DFT results

r2SCAN+rVV10 predicts that Sr4PdSe3 in R-3m, no. 166 (elements: metals) (remark: another defect is cheaper) has a minimum swap energy ΔE_swap over pairs of unlike atoms of 6.26 eV.

r2SCAN+rVV10 gives Ag4Hg3Sn2Se9 in P1, no. 1 a minimum swap energy ΔE_swap over pairs of unlike atoms of 0.09 eV.

r2SCAN+rVV10 gives LaCuTe2 in P21/c, no. 14 (elements: metals) a minimum swap energy ΔE_swap over pairs of unlike atoms of 3.46 eV.